tetragonal Al2NiCo [P4/mmm] by PBE -> density of states within about 0.4 eV of the Fermi level 0.466 states/eV per atom, spin polarisation near the Fermi level 2.27 %, largest spin moment on one atom 0.638 μB